Computed values

r2SCAN+rVV10 run on Hg2(CN)Cl (space group P4/nmm, no. 129) finished: V/N = 27.3 Å³/atom